Calculated properties

We ran r2SCAN+rVV10 on VW3S6Cl2 in P3m1 and found that its total spin moment is 0.00 μB/formula unit.
We ran r²SCAN on Rb2BeO2 in P2_1/c and found that its magnetic moment is 0.00 μB/formula unit.
When Er2Ru2Pb in Cmmm is calculated with GGA-PBEsol (remark: 4f moments left out), the M_tot is 0.00 μB per formula unit.
We ran r²SCAN on Cs2SrBr4 in I4/mmm and found that its magnetic moment per formula unit is 0.00 μB.
When Rh2Au2Zn3 in I4/mmm is calculated with r²SCAN, the magnetic moment is 0.00 μB per formula unit.
We ran LDA on TiVO4 in I-4m2 and found that its magnetic moment is 0.94 μB/formula unit.
We ran r²SCAN on NaPbCuF6 in P312 and found that its magnetic moment is 0.00 μB/formula unit.
When TiV7O16 in P1 is calculated with r²SCAN (remark: another spin order may be lower), the net magnetic moment is 7.00 μB/formula unit.
When Ce7Ni2O16 in I4/mmm is calculated with r2SCAN+U, the total spin moment per formula unit is 0.00 μB.
When Fe2CoCu in P4/mmm is calculated with GGA-PBEsol, the magnetic moment is 6.60 μB/formula unit.
We ran r2SCAN+rVV10 on Sr3SnS in Pnma and found that its magnetic moment is 0.00 μB per formula unit.
We ran HSEsol on LiCd2InSe4 in Cm and found that its total magnetic moment is 0.00 μB/formula unit.
We ran PBE+U on NaAgNiO2 in Cmc2_1 and found that its magnetic moment per formula unit is 0.00 μB.
We ran r2SCAN+rVV10 on Sr(OH)2 in P6_3mc and found that its total spin moment is 0.00 μB/formula unit.
When Mg2GeN2 in P4_2/mbc is calculated with r²SCAN, the magnetic moment is 0.00 μB/formula unit.
When PdGeO3 in Pmma is calculated with r2SCAN+rVV10, the net magnetic moment is 0.00 μB per formula unit.